Computed values

We ran PET-OMAD-S (machine-learned potential) on Hg₈Pt [I4/mmm] and found that its unit cell volume is 375.0 Å³ and its number of atoms in the cell is 18.
When Cs₂WO₆Te [P2₁3] is calculated with HSE06, the unit cell volume (Z = 4) is 760.8 Å³ and the volume per atom is 19.02 Å³.
We ran r²SCAN on BaCuTeF [P4/nmm] and found that its unit cell volume (Z = 2) is 184.1 Å³ and its volume per atom is 23.01 Å³.
When Ba6ZrO8 [Fm-3m] is calculated with rigid-ion Morse (force field), the unit cell volume (Z = 4) is 1265 Å³.
When Cu₄ZrLi [F4̄3m] is calculated with r²SCAN, the unit cell volume (Z = 4) is 330.7 Å³.
When GaAl₅P₅As [Pmm2] is calculated with PBEsol, the unit cell volume is 249.4 Å³ and the number of atoms in the cell is 12.
When AuMgRbSe₂ [Cmme] is calculated with PBEsol, the unit cell volume is 548.4 Å³, the number of atoms in the cell is 20 and the volume per atom is 27.42 Å³.
We ran r²SCAN on Sc₂PbGeO₆ [R3] and found that its unit cell volume (hexagonal axes) is 369.0 Å³ and its number of formula units Z is 3.
We ran HISS on Cd₂Ge₂AsP₃ [C2] and found that its unit cell volume is 363.8 Å³, its number of formula units Z is 2 and its volume per atom is 22.74 Å³.
We ran PBEsol on double perovskite barium magnesium tungstate and found that its unit cell volume is 529.1 Å³ and its number of atoms in the cell is 40.
When Y₂SiCrO₈ [I4̄] is calculated with HSE06, the unit cell volume (24 atoms) is 270.8 Å³ and the volume per atom is 11.29 Å³.
When Rh₄Ti [I4/mmm] is calculated with LAK, the unit cell volume is 149.7 Å³ and the number of formula units Z is 2.
We ran r²SCAN on Ni₁₄NbTi [P4/mmm] and found that its unit cell volume is 178.2 Å³ and its number of formula units Z is 1.
When CsCl-type AlPd is calculated with PBE, the unit cell volume (2 atoms) is 29.12 Å³.
We ran r2SCAN+D3(BJ)-ATM on Mg₄S₂I₃Br [Cm] and found that its unit cell volume is 520.7 Å³, its number of formula units Z is 2 and its volume per atom is 26.04 Å³.
We ran r2SCAN+rVV10 on VPbRbS₄ [P2₁/m] and found that its unit cell volume (14 atoms) is 380.9 Å³.
We ran r2SCAN+rVV10 on Cu4OI2 [P-42m] and found that its unit cell volume is 170.6 Å³ and its number of atoms in the cell is 7.
We ran HSE06 on Sr₈Te₃SeH₈ [C2/m] and found that its unit cell volume (40 atoms) is 882.4 Å³ and its volume per atom is 22.06 Å³.
We ran PBEsol on In₄Ir₄CaSr [Cmmm] and found that its unit cell volume is 432.2 Å³ and its number of formula units Z is 2.
We ran r²SCAN on Pt₅Pd [C2/m] and found that its unit cell volume is 182.8 Å³ and its number of formula units Z is 2.
When TiGdN₂ [R3̄m] is calculated with r²SCAN, the unit cell volume (hexagonal axes) is 143.8 Å³ and the number of atoms in the cell is 12.
We ran r²SCAN on Ga₇Cu₅Sr [Imm2] and found that its unit cell volume (Z = 2) is 397.0 Å³.
We ran r2SCAN+U+rVV10 on CrMn₂I₆ [Pnnm] and found that its unit cell volume is 606.8 Å³ and its number of formula units Z is 2.
When AgCl₃ [C2] is calculated with PBE, the unit cell volume (16 atoms) is 501.1 Å³.